Ca3WO6(010)/ZnSiAs2(110) heterojunction / r²SCAN+rVV10 with HSE06 band edges / valence-band edge of Ca3WO6 above that of ZnSiAs2 -3.76 eV / conduction-band edge of Ca3WO6 above that of ZnSiAs2 -0.84 eV
hexagonal Si3N4(10-10)/Au2O3(110) heterojunction / r²SCAN+rVV10 with HSE06 band edges / valence-band edge of Si3N4 above that of Au2O3 0.33 eV / conduction-band edge of Si3N4 above that of Au2O3 3.62 eV
Pnma ScAlO3(100) on P-4m2 AlGaAs2(100) [zincblende (110)] / r²SCAN+rVV10 with HSE06 band edges / valence-band edge of ScAlO3 above that of AlGaAs2 -3.79 eV / conduction-band edge of ScAlO3 above that of AlGaAs2 0.99 eV
P63/mmc K3Sb(0001) on P63/mmc WSe2(0001) / r²SCAN+rVV10 with HSE06 band edges / valence-band edge of K3Sb above that of WSe2 0.915 eV / conduction-band edge of K3Sb above that of WSe2 0.368 eV
Pmmm KAuO2(010) on Pbcm CaNb2O4(100) / r²SCAN+rVV10 with HSE06 band edges / valence-band edge of KAuO2 above that of CaNb2O4 -1.54 eV / conduction-band edge of KAuO2 above that of CaNb2O4 -0.73 eV
SrSe(100)/Sc2O3(100) heterojunction / r²SCAN+rVV10 with HSE06 band edges / valence-band edge of SrSe above that of Sc2O3 2.45 eV / conduction-band edge of SrSe above that of Sc2O3 -0.30 eV
SrO(100)/CuSbS2(001) heterojunction / r²SCAN+rVV10 with HSE06 band edges / valence-band edge of SrO above that of CuSbS2 -0.696 eV / conduction-band edge of SrO above that of CuSbS2 2.44 eV
InSb(110)/ZnSnSb2(110) heterojunction / r²SCAN+rVV10 with dielectric-dependent hybrid r²SCAN band edges (remark: not checked against measurements) / valence-band edge of InSb above that of ZnSnSb2 -0.04 eV / conduction-band edge of InSb above that of ZnSnSb2 -0.29 eV
RbNdSe2(10-14)/hexagonal MoTe2(0001) heterojunction / r²SCAN+rVV10 with HSE06 band edges (remark: 4f levels left out) / valence-band edge of RbNdSe2 above that of MoTe2 -0.01 eV / conduction-band edge of RbNdSe2 above that of MoTe2 1.29 eV
MgO(100)/Cs2HgO2(001) heterojunction / r²SCAN+rVV10 with HSE06 band edges / valence-band edge of MgO above that of Cs2HgO2 -0.424 eV / conduction-band edge of MgO above that of Cs2HgO2 2.86 eV
Rb2Se(111)/Sc2O2S(0001) heterojunction / r²SCAN+rVV10 with HSE06 band edges / valence-band edge of Rb2Se above that of Sc2O2S 2.35 eV / conduction-band edge of Rb2Se above that of Sc2O2S 1.73 eV
Y6WO12(11-20)/AlP(110) heterojunction / r²SCAN+rVV10 with HSE06 band edges / valence-band edge of Y6WO12 above that of AlP -0.197 eV / conduction-band edge of Y6WO12 above that of AlP 1.96 eV